Computed values

Task: estimate the diffusion Monte Carlo on cohesion (with LDA's fixed nodes) result for orthorhombic BaSi2 in Pnma.
Answer: DMC cohesive energy 4.11 eV atom⁻¹